{"compound": "Mg2Ge3O8", "space_group": "C2/m, monoclinic", "method": "r2SCAN, harmonic", "upper edge divided by lower edge of the lowest-frequency gap in the r2SCAN phonon spectrum (set to 1 without a gap)": 1, "r2SCAN zero-point vibrational energy [meV/atom]": 79.5, "vibrational entropy S_vib at 298 K (r2SCAN) [J/(mol K)]": 185}
{"compound": "intermetallic BaGaSn", "space_group": "P63/mmc, hexagonal", "method": "DFT (r2SCAN)", "hull distance [meV/atom]": 0.0, "cohesion energy [eV per atom]": 3.39, "total density of states (TDOS) at E_F [per eV per atom]": 0.44, "Sommerfeld parameter γ from the bare DOS at E_F [mJ/(mol K²)]": 3.12, "ρ [g/cm^3]": 5.65, "formation energy per atom including spin-orbit coupling [eV per atom]": -0.675}
{"compound": "intermetallic NdMg2Ni9", "space_group": "R-3m, rhombohedral", "method": "DFT (r2SCAN)", "hull distance [meV/atom]": 2, "total density of states (TDOS) at E_F [per eV per atom]": 0.67, "Sommerfeld parameter γ from the bare DOS at E_F [mJ/(mol K²)]": 19.0, "ρ [g/cm^3]": 7.52, "net magnetisation without the 4f contribution [μB per formula unit]": 3.24}
{"compound": "rubidium potassium manganese fluoride RbK2Mn2F7", "space_group": "I4/mmm, tetragonal", "method": "r2SCAN+U", "S_vib at 50 K [J/(mol K)]": 43, "S_vib at 100 K [J/(mol K)]": 134, "S_vib at 200 K [J/(mol K)]": 284, "S_vib at 298 K [J/(mol K)]": 390, "S_vib at 600 K [J/(mol K)]": 589, "S_vib at 1000 K [J/(mol K)]": 740}
{"compound": "intermetallic YGa5Al", "space_group": "P4/mmm, tetragonal", "method": "DFT (r2SCAN)", "hull distance [meV/atom]": 120, "cohesion energy [eV per atom]": 3.35, "total density of states (TDOS) at E_F [per eV per atom]": 0.35, "Sommerfeld parameter γ from the bare DOS at E_F [mJ/(mol K²)]": 5.74, "ρ [g/cm^3]": 5.74}
{"compound": "intermetallic AcHg2Al2", "space_group": "P4/nmm, tetragonal", "method": "DFT (r2SCAN)", "hull distance [meV/atom]": 0.0, "cohesion energy [eV per atom]": 2.77, "total density of states (TDOS) at E_F [per eV per atom]": 0.31, "Sommerfeld parameter γ from the bare DOS at E_F [mJ/(mol K²)]": 3.65, "ρ [g/cm^3]": 9.55, "formation energy per atom including spin-orbit coupling [eV per atom]": -0.501}
{"compound": "nickel aluminum silicide Ni9Al2Si", "space_group": "P4/mmm, tetragonal", "method": "PBEsol+DMFT", "Sommerfeld coefficient γ [mJ/(mol K²)]": 47.38}
{"compound": "intermetallic Sc2MnCuAl4", "space_group": "Amm2, orthorhombic", "method": "PBEsol+DMFT", "Sommerfeld coefficient γ [mJ/(mol K²)]": 45.592}
{"compound": "C2H7GdO8S", "space_group": "P-1, triclinic", "method": "r2SCAN+rVV10", "S_vib at 50 K [J/(mol K)]": 17, "S_vib at 100 K [J/(mol K)]": 68, "S_vib at 200 K [J/(mol K)]": 167, "S_vib at 298 K [J/(mol K)]": 253, "S_vib at 600 K [J/(mol K)]": 452, "S_vib at 1000 K [J/(mol K)]": 638}
{"compound": "intermetallic Sc2Zr5Al", "space_group": "Amm2, orthorhombic", "method": "DFT (r2SCAN)", "hull distance [meV/atom]": 83, "cohesion energy [eV per atom]": 5.09, "total density of states (TDOS) at E_F [per eV per atom]": 1.00, "Sommerfeld parameter γ from the bare DOS at E_F [mJ/(mol K²)]": 18.80, "ρ [g/cm^3]": 5.26}
{"compound": "intermetallic Sc6AgAl5", "space_group": "Cmmm, orthorhombic", "method": "DFT (r2SCAN)", "hull distance [meV/atom]": 9, "cohesion energy [eV per atom]": 4.18, "total density of states (TDOS) at E_F [per eV per atom]": 0.52, "Sommerfeld parameter γ from the bare DOS at E_F [mJ/(mol K²)]": 14.9, "ρ [g/cm^3]": 3.64}
{"compound": "strontium iridium tin germanide SrIrSn2Ge", "space_group": "I4mm, tetragonal", "method": "DFT (r2SCAN)", "hull distance [meV/atom]": 9, "cohesion energy [eV per atom]": 4.41, "total density of states (TDOS) at E_F [per eV per atom]": 0.38, "Sommerfeld parameter γ from the bare DOS at E_F [mJ/(mol K²)]": 4.50, "ρ [g/cm^3]": 8.20, "formation energy per atom including spin-orbit coupling [eV per atom]": -0.534}